DFT results

Formula, Symmetry, Case, Theory, Remark, Result
TiTa₂Mo₆, "P3̄1m, #162", -, r2SCAN, "metallic, and in good metals electrons carry most of the heat", electronic thermal conductivity LσT at 300 K (Wiedemann–Franz) 92 W/(m K); ratio of bulk to shear moduli (K/G) 2.60; longitudinal sound velocity 5.63 km/s; S-wave velocity VS 2.84 km/s; average acoustic velocity 3.19 km/s; Debye temperature 376 K; κ_min 0.99 W/(m K)
Mg₄Pt₂GaSi, "P6̄m2, #187", -, r2SCAN, "metallic, and in good metals electrons carry most of the heat", electronic thermal conductivity LσT at 300 K (Wiedemann–Franz) 97 W/(m K); ratio of bulk to shear moduli (K/G) 1.59; longitudinal sound velocity 5.19 km/s; S-wave velocity VS 3.04 km/s; average acoustic velocity 3.37 km/s; Debye temperature 388 K; κ_min 0.94 W/(m K)
Zr₃AlC₂ MAX phase, -, -, r2SCAN, "metallic, and in good metals electrons carry most of the heat", electronic thermal conductivity LσT at 300 K (Wiedemann–Franz) 23 W/(m K); ratio of bulk to shear moduli (K/G) 1.33; longitudinal sound velocity 7.33 km/s; S-wave velocity VS 4.49 km/s; average acoustic velocity 4.96 km/s; Debye temperature 586 K; κ_min 1.4 W/(m K)
TiAl3-type Pd3In, I4/mmm, at 300 K, r2SCAN, "metallic, and in good metals electrons carry most of the heat; the lattice part leaves out scattering by electrons, so may be too high", electronic thermal conductivity LσT at 300 K (Wiedemann–Franz) 170 W/(m K); κph ∥ a 5.7 W/(m K); b-axis lattice thermal conductivity 5.7 W/(m K); phonon thermal conductivity parallel to c 7.4 W/(m K)
Zr5CuBi3, P63/mcm, -, r2SCAN, "metallic, and in good metals electrons carry most of the heat", electronic thermal conductivity LσT at 300 K (Wiedemann–Franz) 15 W/(m K); ratio of bulk to shear moduli (K/G) 1.78; longitudinal sound velocity 4.49 km/s; S-wave velocity VS 2.55 km/s; average acoustic velocity 2.83 km/s; Debye temperature 301 K; κ_min 0.68 W/(m K)
Hf₃C₂, "R3̄m, #166", -, r2SCAN, "metallic, and in good metals electrons carry most of the heat", Wiedemann–Franz estimate of the electron thermal conductivity in PBEsol at 300 K 38 W/(m K); ratio of bulk to shear moduli (K/G) 2.15; longitudinal sound velocity 4.71 km/s; S-wave velocity VS 2.53 km/s; average acoustic velocity 2.82 km/s; Debye temperature 341 K; κ_min 0.90 W/(m K)
L12 TaRh₃, -, evaluated at temperature T = 300 K, r2SCAN, "metallic, and in good metals electrons carry most of the heat; the lattice part leaves out scattering by electrons, so may be too high", electronic thermal conductivity LσT at 300 K (Wiedemann–Franz) 87 W/(m K); lattice thermal conductivity κL 23 W/(m K); κL (isotopically pure) 23 W/(m K); κL at 100 nm grain size 17 W/(m K); phonon thermal diffusivity 8.6 mm²/s; volumetric heat capacity at constant volume 2.72 MJ/(m³ K); anharmonic phonon line width in % of frequency (heat-capacity-weighted average) 0.35
NiAuSb₂, "P3̄m1, #164", -, r2SCAN, "metallic, and in good metals electrons carry most of the heat", electronic thermal conductivity LσT at 300 K (Wiedemann–Franz) 56 W/(m K); ratio of bulk to shear moduli (K/G) 3.58; longitudinal sound velocity 3.73 km/s; S-wave velocity VS 1.68 km/s; average acoustic velocity 1.90 km/s; Debye temperature 207 K; κ_min 0.53 W/(m K)
Nb₂VB₆, "P6/mmm, #191", -, r2SCAN, "metallic, and in good metals electrons carry most of the heat", Wiedemann–Franz estimate of the electron thermal conductivity in PBEsol at 300 K 71 W/(m K); ratio of bulk to shear moduli (K/G) 1.32; longitudinal sound velocity 9.66 km/s; S-wave velocity VS 5.93 km/s; average acoustic velocity 6.55 km/s; Debye temperature 946 K; κ_min 2.8 W/(m K)
Ca₂YAg₃, "P4/mmm, #123", -, r2SCAN, "metallic, and in good metals electrons carry most of the heat", electronic thermal conductivity LσT at 300 K (Wiedemann–Franz) 41 W/(m K); ratio of bulk to shear moduli (K/G) 2.46; longitudinal sound velocity 3.64 km/s; S-wave velocity VS 1.87 km/s; average acoustic velocity 2.10 km/s; Debye temperature 214 K; κ_min 0.48 W/(m K)
Ho₂Au₂In, "P4/mbm, #127", -, r2SCAN, "metallic, and in good metals electrons carry most of the heat", electronic thermal conductivity LσT at 300 K (Wiedemann–Franz) 17 W/(m K); ratio of bulk to shear moduli (K/G) 2.54; longitudinal sound velocity 3.42 km/s; S-wave velocity VS 1.74 km/s; average acoustic velocity 1.95 km/s; Debye temperature 204 K; κ_min 0.48 W/(m K)